Calculated properties

## ordered Sc0.2In0.4Al0.4N (space group R3m), R3m order with 30% unlike pairs
HSE06 results
remark: doubtful: it includes the strain energy of another functional's geometry
energy relative to the R3m order with 20% unlike pairs: -4.234 meV/atom